DFT results

formula; symmetry; method; unit cell volume (4 atoms) [Å³]; volume per atom [Å³]
B2AsN; P-4m2; PET-OMAD-S+D3(BJ) (machine-learned potential); 37.31; 9.328